Calculated properties

r²SCAN+rVV10 run on Sr4TeSe3 (space group P2/c) finished: mean phonon frequency (Sr) = 114 cm-1, mean phonon frequency (Te) = 100 cm-1, mean phonon frequency (Se) = 118 cm-1
DFT (r2SCAN) run on ZrAlCuS4 (space group Imma) finished: mean phonon frequency (Cu) = 120 cm-1, mean phonon frequency (Al) = 245 cm-1, mean phonon frequency (Zr) = 144 cm-1, mean phonon frequency (S) = 260 cm-1
r²SCAN+rVV10 run on C10H14CdN4O4 (space group P-1) finished: mean phonon frequency (Cd) = 116 cm-1, mean phonon frequency (C) = 843 cm-1, mean phonon frequency (O) = 477 cm-1, mean phonon frequency (N) = 756 cm-1, mean phonon frequency (H) = 1638 cm-1
DFT (r2SCAN) run on CaMgSnO4 (space group Imma) finished: mean phonon frequency (Ca) = 251 cm-1, mean phonon frequency (Mg) = 301 cm-1, mean phonon frequency (Sn) = 207 cm-1, mean phonon frequency (O) = 428 cm-1
DFT (r2SCAN) run on V2YLaO8 (space group I-4m2) finished: mean phonon frequency (La) = 148 cm-1, mean phonon frequency (Y) = 163 cm-1, mean phonon frequency (V) = 427 cm-1, mean phonon frequency (O) = 420 cm-1
r²SCAN+rVV10 run on Cr4AlCuTe8 (space group F-43m) finished: mean phonon frequency (Cu) = 123 cm-1, mean phonon frequency (Al) = 275 cm-1, mean phonon frequency (Cr) = 208 cm-1, mean phonon frequency (Te) = 116 cm-1
r²SCAN+U run on Fe2F5·2H2O (space group C2/c) finished: mean phonon frequency (Fe) = 244 cm-1, mean phonon frequency (O) = 389 cm-1, mean phonon frequency (H) = 1677 cm-1, mean phonon frequency (F) = 278 cm-1
DFT (r2SCAN) run on silver zinc phosphate (space group P21/c) finished: mean phonon frequency (Ag) = 83 cm-1, mean phonon frequency (Zn) = 187 cm-1, mean phonon frequency (P) = 630 cm-1, mean phonon frequency (O) = 501 cm-1
r²SCAN+rVV10 run on CdHgTe2 (space group P3m1) finished: mean phonon frequency (Hg) = 58 cm-1, mean phonon frequency (Cd) = 94 cm-1, mean phonon frequency (Te) = 108 cm-1
r²SCAN+U run on Co2K3F7 (space group C2) finished: mean phonon frequency (K) = 129 cm-1, mean phonon frequency (Co) = 232 cm-1, mean phonon frequency (F) = 245 cm-1
DFT (r2SCAN) run on spinel silver(I) molybdate finished: mean phonon frequency (Ag) = 75 cm-1, mean phonon frequency (Mo) = 276 cm-1, mean phonon frequency (O) = 388 cm-1
r²SCAN+rVV10 run on MnZn3Te4 (space group P-43m) finished: mean phonon frequency (Zn) = 136 cm-1, mean phonon frequency (Mn) = 163 cm-1, mean phonon frequency (Te) = 112 cm-1
r²SCAN+rVV10 run on CaLaPS (space group R3m) finished: mean phonon frequency (Ca) = 175 cm-1, mean phonon frequency (La) = 115 cm-1, mean phonon frequency (P) = 239 cm-1, mean phonon frequency (S) = 196 cm-1
DFT (r2SCAN) run on Ni2TiMgSb2 (space group I-42d) finished: mean phonon frequency (Mg) = 249 cm-1, mean phonon frequency (Ti) = 228 cm-1, mean phonon frequency (Ni) = 200 cm-1, mean phonon frequency (Sb) = 148 cm-1
r²SCAN+U+rVV10 run on Mn5O9F (space group P1) finished: mean phonon frequency (Mn) = 322 cm-1, mean phonon frequency (O) = 490 cm-1, mean phonon frequency (F) = 333 cm-1
DFT (r2SCAN) run on GaPt2Zr2Sb (space group I-42d) finished: mean phonon frequency (Zr) = 187 cm-1, mean phonon frequency (Pt) = 118 cm-1, mean phonon frequency (Ga) = 159 cm-1, mean phonon frequency (Sb) = 150 cm-1
DFT (r2SCAN) run on defect chalcopyrite cadmium thioaluminate finished: mean phonon frequency (Cd) = 98 cm-1, mean phonon frequency (Al) = 332 cm-1, mean phonon frequency (S) = 258 cm-1
DFT (r2SCAN) run on CuYCaTeS2 (space group Cmcm) finished: mean phonon frequency (Ca) = 153 cm-1, mean phonon frequency (Y) = 139 cm-1, mean phonon frequency (Cu) = 125 cm-1, mean phonon frequency (Te) = 108 cm-1, mean phonon frequency (S) = 227 cm-1
DFT (r2SCAN) run on L21 SnHfNi2 finished: mean phonon frequency (Ni) = 123 cm-1, mean phonon frequency (Hf) = 122 cm-1, mean phonon frequency (Sn) = 145 cm-1
DFT (r2SCAN) run on Mg4B6O12Se (space group I-43m) finished: mean phonon frequency (Mg) = 328 cm-1, mean phonon frequency (B) = 834 cm-1, mean phonon frequency (O) = 583 cm-1, mean phonon frequency (Se) = 153 cm-1
DFT (r2SCAN) run on CaIrO3-type magnesium metagermanate finished: mean phonon frequency (Mg) = 270 cm-1, mean phonon frequency (Ge) = 286 cm-1, mean phonon frequency (O) = 492 cm-1
DFT (r2SCAN) run on double perovskite GdSr2SbO6 finished: mean phonon frequency (Sr) = 129 cm-1, mean phonon frequency (Gd) = 150 cm-1, mean phonon frequency (Sb) = 247 cm-1, mean phonon frequency (O) = 395 cm-1
DFT (r2SCAN) run on Ba7Nb(BO3)6 (space group R-3) finished: mean phonon frequency (Ba) = 98 cm-1, mean phonon frequency (Nb) = 232 cm-1, mean phonon frequency (B) = 877 cm-1, mean phonon frequency (O) = 439 cm-1
DFT (r2SCAN) run on MgAgAs-type SnAuSc finished: mean phonon frequency (Sc) = 207 cm-1, mean phonon frequency (Au) = 99 cm-1, mean phonon frequency (Sn) = 133 cm-1
DFT (r2SCAN) run on magnesium chromate (space group C2/m) finished: mean phonon frequency (Mg) = 298 cm-1, mean phonon frequency (Cr) = 456 cm-1, mean phonon frequency (O) = 451 cm-1
r²SCAN+rVV10 run on copper(II) tetrachloroaluminate (space group P21/c) finished: mean phonon frequency (Cu) = 145 cm-1, mean phonon frequency (Al) = 358 cm-1, mean phonon frequency (Cl) = 177 cm-1
DFT (r2SCAN) run on Rh7Dy4Ge6 (space group Im-3m) finished: mean phonon frequency (Dy) = 106 cm-1, mean phonon frequency (Rh) = 159 cm-1, mean phonon frequency (Ge) = 184 cm-1
DFT (r2SCAN) run on neodymium hydroxychloride (space group P21/m) finished: mean phonon frequency (Nd) = 135 cm-1, mean phonon frequency (O) = 404 cm-1, mean phonon frequency (H) = 1626 cm-1, mean phonon frequency (Cl) = 156 cm-1
DFT (r2SCAN) run on Sr5Ge2N6 (space group C2/c) finished: mean phonon frequency (Sr) = 130 cm-1, mean phonon frequency (Ge) = 261 cm-1, mean phonon frequency (N) = 430 cm-1
DFT (r2SCAN) run on TiCu4Se4 (space group I-42m) finished: mean phonon frequency (Cu) = 125 cm-1, mean phonon frequency (Ti) = 277 cm-1, mean phonon frequency (Se) = 162 cm-1
r²SCAN+rVV10 run on Cs2Po (space group Fm-3m) finished: mean phonon frequency (Cs) = 48 cm-1, mean phonon frequency (Po) = 48 cm-1
r²SCAN+rVV10 run on CH3O3PSn (space group P21/c) finished: mean phonon frequency (Sn) = 123 cm-1, mean phonon frequency (H) = 1585 cm-1, mean phonon frequency (C) = 708 cm-1, mean phonon frequency (P) = 605 cm-1, mean phonon frequency (O) = 481 cm-1